{"formula": "Sr2Bi2O2S3", "sg": "C2/m", "case": "substitutional nitrogen impurity at the sulfur site (NS), crystallographic site 4i, (x, y, z) = (0.37, 0, 0.29)", "xc": "r2SCAN with HSE06 band edges", "ZPL of the conduction-band-to-defect transition (initial charge state 0) [eV]": 1.76, "relaxation energy for electron capture in charge state 0 [eV]": 0.65, "average vibrational quantum for electron capture by a centre of charge 0 [meV]": 35, "emission peak energy for radiative electron capture in charge state 0 [eV]": 1.11}
{"formula": "intermetallic Cu5Ga", "sg": "Cmmm", "xc": "LDA", "V/N [Å^3/atom]": 11.6}
{"formula": "BiO2", "sg": "C2/c", "case": "at 600 K", "xc": "r²SCAN", "κ_lat [W/m-K]": 2.4, "phonon thermal conductivity of the isotopically pure crystal [W/m-K]": 2.4, "κ_lat (grain size 100 nm) [W/m-K]": 2.0, "phononic thermal diffusivity [mm²/s]": 0.86, "CV [MJ/(m³ K)]": 2.74, "anharmonic phonon linewidth as a percentage of phonon frequency (weighted by heat capacity)": 4.9}
{"formula": "rubidium nickel plutonium selenide RbNiPu2Se4", "sg": "Cmcm", "xc": "r2SCAN+rVV10", "density of states at the Fermi energy [per eV per atom]": 0.35}